| crystal | space group | functional | result |
|---|---|---|---|
| tetragonal VCu2 | I4/mmm | r2SCAN | principal EFG component V_zz at the V site 1.17 ×10²¹ V/m²; vanadium electric field gradient (EFG) asymmetry parameter 0.16; V quadrupolar coupling constant C_Q (absolute value) 1.47 MHz; max. NQR freq. (V) 0.313 MHz; principal EFG component V_zz at the Cu site -0.27 ×10²¹ V/m²; copper electric field gradient (EFG) asymmetry parameter 0.02 |
| monoclinic KAcCdSe3 | P21/m | r2SCAN+rVV10 | principal EFG component V_zz at the K site 1.30 ×10²¹ V/m²; potassium electric field gradient (EFG) asymmetry parameter 0.01; K quadrupolar coupling constant C_Q (absolute value) 1.89 MHz; max. NQR freq. (K) 0.944 MHz; principal EFG component V_zz at the Cd site -4.48 ×10²¹ V/m²; cadmium electric field gradient (EFG) asymmetry parameter 0.65 |
| orthorhombic Cs2S2 | Immm | r2SCAN+rVV10 | principal EFG component V_zz at the Cs site -3.56 ×10²¹ V/m²; cesium electric field gradient (EFG) asymmetry parameter 0.68; Cs quadrupolar coupling constant C_Q (absolute value) 0.295 MHz; max. NQR freq. (Cs) 0.060 MHz; principal EFG component V_zz at the S site 27.4 ×10²¹ V/m²; sulfur electric field gradient (EFG) asymmetry parameter 0.05 |
| LiV(PO4)F | P-1 | r2SCAN+U | principal EFG component V_zz at the F site 7.63 ×10²¹ V/m²; fluorine electric field gradient (EFG) asymmetry parameter 0.77 |